Simulation summary

vdW-DF2 run on Cd4Se3S (P-43m, No. 215) finished: volume of the unit cell = 249.3 Å³, number of atoms in the cell = 8
r²SCAN run on Sc3O (P6322, No. 182) finished: volume of the unit cell (8 atoms) = 142.2 Å³